{"formula": "titanium antimonide TiSb2", "sg": "I4/mcm, No. 140", "xc": "DFT-LDA", "formation energy [eV per atom]": -0.48}
{"formula": "LaRhGeSi", "sg": "Cmcm, No. 63", "xc": "PET-OMat", "rise of pressure for each kelvin at fixed volume and 300 K by a learned potential [MPa/K]": 2.87}
{"formula": "TiWO5", "sg": "Pmn21", "case": "+1.5% biaxial strain in the (100) plane, other dimensions held", "xc": "PET-OMat-S (machine-learned potential)", "energy relative to the unstrained cell [meV/atom]": 5.972, "mean in-plane stress, positive in tension [GPa]": 4.386}
{"formula": "In3GaSb4", "sg": "P-43m", "xc": "DFT-LDA", "formation energy [eV per atom]": -0.11}
{"formula": "B2 YZn", "xc": "GGA-PBEsol", "lattice constant a [Å]": 3.521, "density [g/cm³]": 5.867, "mean distance to the nearest neighbour [Å]": 3.050, "experiment": "a = 3.577 Å (CsCl type, 298 K)"}
{"formula": "potassium copper vanadium nitride KCuVN2", "sg": "P-4m2, No. 115", "xc": "PET-OMat-S (machine-learned potential)", "volume [Å³ per atom]": 15.6}
{"formula": "Fe7O8", "sg": "P-1", "xc": "r2SCAN+U", "largest atomic moment [μB]": 3.97, "magnetisation [T]": 0.44, "lead of parallel spins over the best other order [meV per magnetic atom]": -33}
{"formula": "TiCd intermetallic", "sg": "P4/nmm, No. 129", "xc": "r²SCAN", "density [g/cm³]": 7.10, "energy above competing phases [meV/atom]": -9, "cohesive energy [eV/atom]": 2.95, "states at Fermi level [per eV per atom]": 0.57}